Calculated properties

formula  symmetry  method  result
Co3FeNi3  P6_3/m  r2SCAN  unit cell volume 150.1 Å³; number of atoms in the cell 14; volume per atom 10.72 Å³
Mn2MoV12W  I4/mmm  HSE06  unit cell volume 413.4 Å³; number of formula units Z 2; volume per atom 12.92 Å³
rhombohedral Bi2Se3  R-3m  HSE06+D3(BJ)  unit cell volume (hexagonal axes, Z = 3) 409.0 Å³
Al2Ru8TaZr5  P2/m  PBEsol  unit cell volume 253.6 Å³; number of atoms in the cell 16